Compound; Space group; Case; Theory; Change in total magnetic moment of the cell on adding one Si atom [Bohr magnetons]
MnP-type NiSi; Pnma; interstitial Si; r²SCAN; 0.00